DFT results

r²SCAN predicts that monoclinic Fe₂Ir₃Rh₄ (C2/m) has a convex hull distance ΔE_hull of 20 meV per atom, a cohesive energy E_c of 5.93 eV atom⁻¹, a density of states at the Fermi level of 0.81 per eV per atom, an unenhanced Sommerfeld coefficient γ of 17.19 mJ/(mol K²), a crystallographic density D_x of 14.92 g/cm3 and a formation energy per atom including spin-orbit coupling of -0.106 eV atom⁻¹.
r2SCAN+rVV10 gives non-crystalline SiAlON (20 at.% Si, 18.5 at.% Al, 49.2 at.% O and 12.3 at.% N) (remark: a learned potential made the glass) a vibrational entropy at 300 K of 1.54 k_B per atom and a zero-point energy (ZPE) of 100 meV per atom.
r2SCAN+rVV10 predicts that rhombohedral BaSe₂Y (R3m) has a convex hull distance ΔE_hull of 74 meV per atom, a cohesive energy E_c of 5.14 eV atom⁻¹, a density of states at the Fermi level of 0.60 per eV per atom, an unenhanced Sommerfeld coefficient γ of 5.64 mJ/(mol K²) and a crystallographic density D_x of 5.53 g/cm3.
PBEsol+DMFT gives tetragonal CoTa₂ (I4/mcm) (under biaxial strain of +1% in the (110) plane) an electronic specific heat coefficient of 6.264 mJ/(mol K²).
PBEsol+DMFT predicts that tetragonal BPd (I4₁/amd) has an electronic specific heat coefficient of 1.314 mJ/(mol K²).
r2SCAN+rVV10, harmonic, at constant volume predicts that trigonal LiNb₂Se₄ (P3̄m1) has a r2SCAN harmonic phonon heat capacity at 298 K of 161.7 J/(mol K).
r²SCAN predicts that orthorhombic HfN₃Ti₂ (Immm) has a convex hull distance ΔE_hull of 32 meV per atom, a cohesive energy E_c of 6.92 eV atom⁻¹, a density of states at the Fermi level of 0.40 per eV per atom, an unenhanced Sommerfeld coefficient γ of 5.64 mJ/(mol K²), a crystallographic density D_x of 8.51 g/cm3 and a formation energy per atom including spin-orbit coupling of -1.901 eV atom⁻¹.
r²SCAN gives monoclinic BaPd₂Si₂ (C2/m) a convex hull distance ΔE_hull of 25 meV per atom, a cohesive energy E_c of 4.66 eV atom⁻¹, a density of states at the Fermi level of 0.31 per eV per atom, an unenhanced Sommerfeld coefficient γ of 3.70 mJ/(mol K²) and a crystallographic density D_x of 5.97 g/cm3.
r²SCAN predicts that Ti3O3N2 (Cm) has a molar heat capacity at constant volume at 50 K of 11.2 J/(mol K), a molar heat capacity at constant volume at 100 K of 46.4 J/(mol K), a molar heat capacity at constant volume at 200 K of 108.0 J/(mol K), a molar heat capacity at constant volume at 298 K of 144.0 J/(mol K), a molar heat capacity at constant volume at 600 K of 181.6 J/(mol K) and a molar heat capacity at constant volume at 1000 K of 192.8 J/(mol K).
r²SCAN predicts that full-Heusler Co₂GaTi has a convex hull distance ΔE_hull of 0.0 meV per atom, a cohesive energy E_c of 4.75 eV atom⁻¹, a density of states at the Fermi level of 0.26 per eV per atom, an unenhanced Sommerfeld coefficient γ of 2.44 mJ/(mol K²) and a crystallographic density D_x of 7.94 g/cm3.
r²SCAN gives tetragonal Nb₂Ru (I4/mmm) a lowest zone-center optical phonon frequency (negative if imaginary) of 148.3 cm⁻¹, an α_V/3 (300 K) of 6.451 ×10⁻⁶ K⁻¹, a Gruneisen gamma at room temperature of 1.821, an isobaric heat capacity at room temperature of 73.05 J/(mol K) and a 298.15 K entropy of 98.64 J/(mol K).
r²SCAN predicts that orthorhombic AlMg₅Zn₆ (Immm) has a convex hull distance ΔE_hull of 90 meV per atom, a cohesive energy E_c of 1.79 eV atom⁻¹, a density of states at the Fermi level of 0.29 per eV per atom, an unenhanced Sommerfeld coefficient γ of 8.2 mJ/(mol K²) and a crystallographic density D_x of 4.40 g/cm3.
r²SCAN predicts that tetragonal CrMnSi₂Y (I4̄m2) has a convex hull distance ΔE_hull of 0.0 meV per atom, a cohesive energy E_c of 4.65 eV atom⁻¹, a density of states at the Fermi level of 0.34 per eV per atom, an unenhanced Sommerfeld coefficient γ of 3.95 mJ/(mol K²) and a crystallographic density D_x of 4.96 g/cm3.
r²SCAN gives Hf3GeAs2 (Immm) a convex hull distance ΔE_hull of 46 meV per atom, a cohesive energy E_c of 5.75 eV atom⁻¹, a density of states at the Fermi level of 0.40 per eV per atom, an unenhanced Sommerfeld coefficient γ of 5.64 mJ/(mol K²), a crystallographic density D_x of 10.62 g/cm3 and a formation energy per atom including spin-orbit coupling of -0.960 eV atom⁻¹.
r²SCAN predicts that monoclinic Ba₂GaIn₂ (C2/m) has a convex hull distance ΔE_hull of 50 meV per atom, a cohesive energy E_c of 2.89 eV atom⁻¹, a density of states at the Fermi level of 0.54 per eV per atom, an unenhanced Sommerfeld coefficient γ of 6.35 mJ/(mol K²) and a crystallographic density D_x of 5.31 g/cm3.
r²SCAN predicts that cubic Fe₇Rh (Im3̄m) has a convex hull distance ΔE_hull of 7 meV per atom, a cohesive energy E_c of 4.84 eV atom⁻¹, a density of states at the Fermi level of 0.75 per eV per atom, an unenhanced Sommerfeld coefficient γ of 14.16 mJ/(mol K²) and a crystallographic density D_x of 8.43 g/cm3.
r2SCAN+rVV10 gives orthorhombic GeTe₂ (Ibam) a convex hull distance ΔE_hull of 61 meV per atom, a cohesive energy E_c of 3.01 eV atom⁻¹, a density of states at the Fermi level of 0.13 per eV per atom, an unenhanced Sommerfeld coefficient γ of 0.90 mJ/(mol K²), a crystallographic density D_x of 5.25 g/cm3 and a formation energy per atom including spin-orbit coupling of 0.015 eV atom⁻¹.
a learned potential, harmonic, on a structure that the potential relaxed and DFT didn't predicts that Cr3Si-type NiV₃ has an upper-to-lower edge frequency ratio of the lowest phonon band gap (machine-learning potential, 1 if no gap) of 1, a zero-point energy from a machine-learned potential of 39.0 meV per atom and a vibrational contribution to the entropy at T = 298 K (ML potential) of 107.2 J/(mol K).
r²SCAN gives orthorhombic CaIr₂LaMg₄ (Amm2) a convex hull distance ΔE_hull of 21 meV per atom, a cohesive energy E_c of 3.82 eV atom⁻¹, a density of states at the Fermi level of 0.49 per eV per atom, an unenhanced Sommerfeld coefficient γ of 9.20 mJ/(mol K²), a crystallographic density D_x of 6.08 g/cm3 and a formation energy per atom including spin-orbit coupling of -0.413 eV atom⁻¹.
r²SCAN gives orthorhombic AsS₄Y₅ (Immm) a convex hull distance ΔE_hull of 3 meV per atom, a cohesive energy E_c of 5.72 eV atom⁻¹, a density of states at the Fermi level of 0.41 per eV per atom, an unenhanced Sommerfeld coefficient γ of 9.8 mJ/(mol K²) and a crystallographic density D_x of 4.93 g/cm3.
r2SCAN, harmonic, at constant volume predicts that ZrPd2 (I4/mmm) has a r2SCAN harmonic phonon heat capacity at 298 K of 72.3 J/(mol K).
harmonic phonons in HSE06 (with PBEsol+U's Born charges) predicts that SrCaV4O8 (C2) (element: Sr) has an ω_upper/ω_lower of the lowest phonon gap (HSE06, 1 if none) of 1, a ZPE (HSE06) of 67.0 meV per atom, a vibrational entropy at 298 K (HSE06) of 238 J/(mol K), a heat capacity at 298 K in the harmonic approximation (HSE06) of 269 J/(mol K), a Sr phonon band center from HSE06 of 173 cm⁻¹ and a HSE06-calculated mean force constant of the strontium sublattice of 182 N/m.
r²SCAN predicts that tetragonal NbSb₂Sn₂Ti (P4mm) has a convex hull distance ΔE_hull of 96 meV per atom, a cohesive energy E_c of 4.00 eV atom⁻¹, a density of states at the Fermi level of 0.34 per eV per atom, an unenhanced Sommerfeld coefficient γ of 4.80 mJ/(mol K²), a crystallographic density D_x of 7.86 g/cm3 and a formation energy per atom including spin-orbit coupling of -0.211 eV atom⁻¹.
r²SCAN predicts that Ti2TaAlC2 (P63/mmc) has a convex hull distance ΔE_hull of 0.0 meV per atom, a cohesive energy E_c of 6.86 eV atom⁻¹, a density of states at the Fermi level of 0.38 per eV per atom, an unenhanced Sommerfeld coefficient γ of 5.40 mJ/(mol K²), a crystallographic density D_x of 7.01 g/cm3 and a formation energy per atom including spin-orbit coupling of -0.838 eV atom⁻¹.
r²SCAN predicts that monoclinic GaLa₃Si (P2₁/m) has a convex hull distance ΔE_hull of 47 meV per atom, a cohesive energy E_c of 4.47 eV atom⁻¹, a density of states at the Fermi level of 0.54 per eV per atom, an unenhanced Sommerfeld coefficient γ of 6.35 mJ/(mol K²) and a crystallographic density D_x of 6.08 g/cm3.
r²SCAN predicts that tetragonal Ba₂Ga₇Si (P4̄m2) has a convex hull distance ΔE_hull of 32 meV per atom, a cohesive energy E_c of 3.31 eV atom⁻¹, a density of states at the Fermi level of 0.24 per eV per atom, an unenhanced Sommerfeld coefficient γ of 5.6 mJ/(mol K²) and a crystallographic density D_x of 5.92 g/cm3.
r²SCAN gives cubic NSc₆Sn₂ (Fm3̄m) a convex hull distance ΔE_hull of 35 meV per atom, a cohesive energy E_c of 4.85 eV atom⁻¹, a density of states at the Fermi level of 0.61 per eV per atom, an unenhanced Sommerfeld coefficient γ of 12.96 mJ/(mol K²) and a crystallographic density D_x of 4.78 g/cm3.
r²SCAN predicts that tetragonal AgCa₄O₅ (I4/m) has a convex hull distance ΔE_hull of 41 meV per atom, a cohesive energy E_c of 5.13 eV atom⁻¹, a density of states at the Fermi level of 0.42 per eV per atom, an unenhanced Sommerfeld coefficient γ of 9.8 mJ/(mol K²) and a crystallographic density D_x of 4.28 g/cm3.
r²SCAN predicts that Nb2Ru3Pt3 (Pmmm) has a convex hull distance ΔE_hull of 0.0 meV per atom, a cohesive energy E_c of 6.64 eV atom⁻¹, a density of states at the Fermi level of 0.44 per eV per atom, an unenhanced Sommerfeld coefficient γ of 8.24 mJ/(mol K²), a crystallographic density D_x of 14.93 g/cm3 and a formation energy per atom including spin-orbit coupling of -0.536 eV atom⁻¹.
r²SCAN gives orthorhombic LaMg₂N₄Ta (Pmn2₁) a S_vib at 50 K of 12.8 J/(mol K), a S_vib at 100 K of 40.8 J/(mol K), a S_vib at 200 K of 102.4 J/(mol K), a S_vib at 298 K of 156.8 J/(mol K), a S_vib at 600 K of 275.2 J/(mol K) and a S_vib at 1000 K of 372.0 J/(mol K).
PBEsol+DMFT predicts that B2 VRu (Pm-3m) (at 16 GPa) has an electronic specific heat coefficient of 8.896 mJ/(mol K²).
r²SCAN predicts that ZrMn6Si6 (P6/mmm) has a convex hull distance ΔE_hull of 3 meV per atom, a cohesive energy E_c of 4.52 eV atom⁻¹, a density of states at the Fermi level of 0.23 per eV per atom, an unenhanced Sommerfeld coefficient γ of 7.0 mJ/(mol K²) and a crystallographic density D_x of 5.80 g/cm3.